{"formula": "Co6Fe3Al2In", "sg": "Immm", "xc": "SevenNet-0 (machine-learned potential)", "conventional cell volume (24 atoms) [Å³]": 292.0}